Calculated properties

Within DFT (PBEsol), Al₄PSb₃ (No. 25) is found to have a unit cell volume of 214.6 Å³ and a number of atoms in the cell of 8.
CsAgScTe3 (P21/m) was studied in r2SCAN+rVV10, where its unit-cell volume equals 409.0 Å³, its number of formula units Z equals 2 and its volume per atom equals 34.08 Å³.
Within r2SCAN+rVV10, SnTe2 (P-3m1) is found to have a unit cell volume of 92.61 Å³ and a number of atoms in the cell of 3.
Within DFT (PBEsol), Sc₄InGaN₆ (No. 12) is found to have a cell volume V of 267.0 Å³, a number of formula units Z of 2 and a volume per atom of 11.13 Å³.
Within DFT (PBEsol), aluminium antimonide (AlSb) is found to have a volume of the unit cell (8 atoms) of 234.8 Å³.
Cd2SiO4 (I-42d) was studied in DFT (r2SCAN), where its cell volume V (Z = 4) equals 387.2 Å³.
Within DFT (r2SCAN), KHf₄Ta₅C₈Sb₂ (No. 166) is found to have a unit cell volume (hexagonal axes, Z = 3) of 849.6 Å³.
caesium auride (CsAu) (No. 216) was studied in DFT (PBE), where its volume of the conventional unit cell (Z = 4) equals 561.5 Å³ and its volume per atom equals 70.19 Å³.
GaIn₅N₆ (No. 156) was studied in DFT (PBE), where its volume of the conventional unit cell (Z = 1) equals 184.6 Å³ and its volume per atom equals 15.38 Å³.
MgCd2ZnS4 (Pmmm) was studied in DFT (PBE), where its conventional cell volume equals 153.5 Å³, its number of atoms in the cell equals 8 and its volume per atom equals 19.19 Å³.
Nb₂CN (No. 38) was studied in DFT (PBE), where its volume of the conventional unit cell (24 atoms) equals 267.0 Å³ and its volume per atom equals 11.13 Å³.
Within DFT (PBEsol), PdNi2Ge4 (R-3m) is found to have a unit cell volume (hexagonal axes, Z = 3) of 316.0 Å³.
TiMoWAl (No. 99) was studied in BEEF-vdW, where its unit cell volume equals 63.63 Å³ and its number of atoms in the cell equals 4.
Within r2SCAN+rVV10, AgGaNb₂S₅ (No. 29) is found to have a unit cell volume (36 atoms) of 686.9 Å³.
Within PET-OMAD-S (machine-learned potential), CaMg₂SbAs (No. 156) is found to have a unit cell volume of 126.3 Å³ and a number of atoms in the cell of 5.
Within DFT (r2SCAN), K2RhO2F (P-3m1) is found to have a cell volume (Z = 1) of 83.34 Å³.